DFT results

Crystal	Space group	Method	Result
ZnAl2Si2	P3	r2SCAN meta-GGA	cell volume 1402 Å³; number of atoms in the cell 80
Li5CeTe4	Immm	r²SCAN+rVV10	cell volume (Z = 2) 546.8 Å³
Rb2TcOF4	P4/mmm	r2SCAN meta-GGA	cell volume (8 atoms) 150.8 Å³; volume per atom 18.85 Å³
ZrNbZn6	P4/mmm	PET-OMat-S (machine-learned potential)	cell volume 128.8 Å³; number of formula units Z 1; volume per atom 16.10 Å³
KH	Fm-3m	PET-OMat-S (machine-learned potential)	cell volume 185.4 Å³; number of atoms in the cell 8; volume per atom 23.17 Å³
Nb4Mn4Ru4Al3Ga	P-43m	PET-OMat-S (machine-learned potential)	cell volume 228.7 Å³; number of formula units Z 1
CsRbAg2Br4	P4/mmm	r²SCAN+rVV10	cell volume 266.2 Å³; number of atoms in the cell 8; volume per atom 33.28 Å³
Ra2TiTcO6	Amm2	r2SCAN meta-GGA	cell volume 1092 Å³; number of formula units Z 8
AlB2-type VB2	P6/mmm	N12	cell volume 23.16 Å³; number of atoms in the cell 3; volume per atom 7.718 Å³
HfNb2NiSi4	Pm	r2SCAN meta-GGA	cell volume (Z = 1) 120.5 Å³
Ag2CuGaF6	P21/c	r2SCAN meta-GGA	cell volume (20 atoms) 253.6 Å³; volume per atom 12.68 Å³
K2Tl3Mo2I11	C2/m	r²SCAN+U	cell volume 1661 Å³; number of atoms in the cell 36